{"formula": "NaLi2LaBi2", "sg": "P-3m1", "xc": "HSE06 hybrid DFT", "conventional cell volume (6 atoms) [Å³]": 154.5, "volume per atom [Å³]": 25.74}
{"formula": "GdPd4Ag", "sg": "F-43m, #216", "xc": "r2SCAN meta-GGA", "unit cell volume (Z = 4) [Å³]": 423.1}
{"formula": "Sr3Y2MoO9", "sg": "P-3m1, #164", "xc": "GGA-PBEsol", "cell volume V (15 atoms) [Å³]": 219.9}
{"formula": "In4PSb3", "sg": "Amm2, #38", "xc": "SevenNet-l3i5 (machine-learned potential)", "cell volume [Å³]": 544.2, "number of formula units Z": 2}